DFT results

When MnCo5 (space group P-62m, hexagonal) is calculated with r²SCAN, the mean Bader charge (Mn) is 0.47 e and the mean Bader charge (Co) is -0.09 e.